Rb2TeSe2 (No. 36)
functional: SG4
bulk modulus B: 17 GPa

SrCaNI (No. 166)
functional: r²SCAN
bulk modulus B: 50 GPa

ZnBe3WN4 (No. 160)
functional: r²SCAN
bulk modulus B: 246 GPa

BaZn3 (No. 63)
functional: r²SCAN
bulk modulus B: 43 GPa